Calculated properties

Sc2TiZnN [P4/mmm] by DFT-PBEsol => volume of the conventional unit cell 76.76 Å³, number of atoms in the cell 5, volume per atom 15.35 Å³
La2ZnSnO6 [P4/mmm] by SevenNet-l3i5 (machine-learned potential) => volume of the conventional unit cell (Z = 1) 132.9 Å³
LaHBrI [P3m1, #156] by r2SCAN+D3(BJ) => volume of the conventional unit cell (16 atoms) 442.7 Å³
Mg2ZnO3 [I4/mmm, #139] by AM05 => volume of the conventional unit cell 115.3 Å³, number of atoms in the cell 12
TiNbC [R-3m] by SG4 => volume of the conventional unit cell (hexagonal axes) 240.5 Å³, number of atoms in the cell 18
Ge5C3 [Pmm2, #25] by PET-MAD-S 1.6 (machine-learned potential) => volume of the conventional unit cell (Z = 1) 112.9 Å³
NaInGe2O6 pyroxene by DFT (r2SCAN) => volume of the conventional unit cell 502.8 Å³, number of atoms in the cell 40
CaLaS2F [P4/nmm] by vdW-DF-cx => volume of the conventional unit cell 223.0 Å³, number of formula units Z 2
HgCdSiTe4 [Pc] by r2SCAN+rVV10 => volume of the conventional unit cell 451.5 Å³, number of atoms in the cell 14
Sc2VAsO8 [I-4] by AM05 => volume of the conventional unit cell (Z = 2) 249.0 Å³
Mo6MnFeAl4C4 [Cm, #8] by MACE-MPA-0 (machine-learned potential) => volume of the conventional unit cell (Z = 2) 401.0 Å³
In4NAs3 [Pmm2, #25] by DFT (r2SCAN) => volume of the conventional unit cell 197.1 Å³, number of atoms in the cell 8